Computed values

1. monoclinic Dy2GeO5 [C2/c, monoclinic]: r²SCAN band center of the strongest IR absorption 529 cm-1, absolute infrared intensity of the most intense band 603 km/mol, combined IR intensity of all vibrational modes 5593 km/mol, highest infrared-active longitudinal optical mode frequency 864 cm-1
2. hexagonal Pr(OH)3: r²SCAN band center of the strongest IR absorption 150 cm-1, absolute infrared intensity of the most intense band 1266 km/mol, combined IR intensity of all vibrational modes 2834 km/mol, highest infrared-active longitudinal optical mode frequency 3805 cm-1
3. BaZnAlF7 [P21/c]: r²SCAN band center of the strongest IR absorption 588 cm-1, absolute infrared intensity of the most intense band 414 km/mol, combined IR intensity of all vibrational modes 2726 km/mol, highest infrared-active longitudinal optical mode frequency 676 cm-1
4. monoclinic RhAsP [P21/c, monoclinic]: r²SCAN band center of the strongest IR absorption 326 cm-1, absolute infrared intensity of the most intense band 409 km/mol, combined IR intensity of all vibrational modes 1520 km/mol, highest infrared-active longitudinal optical mode frequency 434 cm-1
5. orthorhombic Ca2ZnAsP [Cmc21, orthorhombic]: r²SCAN band center of the strongest IR absorption 280 cm-1, absolute infrared intensity of the most intense band 471 km/mol, combined IR intensity of all vibrational modes 2201 km/mol, highest infrared-active longitudinal optical mode frequency 331 cm-1
6. tetragonal Cu2AlBSe4 [I-4, tetragonal]: r²SCAN band center of the strongest IR absorption 534 cm-1, absolute infrared intensity of the most intense band 735 km/mol, combined IR intensity of all vibrational modes 2027 km/mol, highest infrared-active longitudinal optical mode frequency 550 cm-1
7. trigonal GaGeO3 [P-31m, trigonal]: r²SCAN band center of the strongest IR absorption 639 cm-1, absolute infrared intensity of the most intense band 1232 km/mol, combined IR intensity of all vibrational modes 3574 km/mol, highest infrared-active longitudinal optical mode frequency 785 cm-1
8. rhombohedral NiCo3O8 [R-3m, rhombohedral]: r2SCAN+U+rVV10 and HSE06 band center of the strongest IR absorption 606 cm-1, absolute infrared intensity of the most intense band 7731 km/mol, combined IR intensity of all vibrational modes 8407 km/mol, highest infrared-active longitudinal optical mode frequency 726 cm-1
9. K2YF5 [Pnma]: r²SCAN band center of the strongest IR absorption 364 cm-1, absolute infrared intensity of the most intense band 298 km/mol, combined IR intensity of all vibrational modes 1700 km/mol, highest infrared-active longitudinal optical mode frequency 465 cm-1
10. Cs2Pb(NO3)2Cl2 [I41/amd]: r²SCAN band center of the strongest IR absorption 1444 cm-1, absolute infrared intensity of the most intense band 2423 km/mol, combined IR intensity of all vibrational modes 4956 km/mol, highest infrared-active longitudinal optical mode frequency 1499 cm-1
11. orthorhombic Cs3SbS4 [Pnma, orthorhombic]: r2SCAN+rVV10 and r2SCAN band center of the strongest IR absorption 380 cm-1, absolute infrared intensity of the most intense band 290 km/mol, combined IR intensity of all vibrational modes 1395 km/mol, highest infrared-active longitudinal optical mode frequency 400 cm-1
12. rhombohedral Bi2Ge2Te5 [R3m, rhombohedral]: r2SCAN+rVV10 and r2SCAN band center of the strongest IR absorption 78 cm-1, absolute infrared intensity of the most intense band 1958 km/mol, combined IR intensity of all vibrational modes 3370 km/mol, highest infrared-active longitudinal optical mode frequency 182 cm-1